Computed values

At the r2SCAN+U level, monoclinic Ac2NiSnO6 (P21/c, no. 14) shows a ⟨q_Bader⟩(Ni) of 1.34 e, a ⟨q_Bader⟩(Ac) of 2.28 e, a ⟨q_Bader⟩(Sn) of 2.50 e and a ⟨q_Bader⟩(O) of -1.40 e.
According to HSE06 hybrid DFT, LaCe(AsO4)2 (I-4m2) has a calculated direct gap E_g^dir of 3.65 eV.